TiMoSi (space group P3m1) by PBEsol => lowest optical phonon frequency at Γ (imaginary shown as negative) 146.6 1/cm
Ti₂RuAl (space group P4/mmm, tetragonal) by PBEsol => lowest optical phonon frequency at Γ (imaginary shown as negative) 172.2 1/cm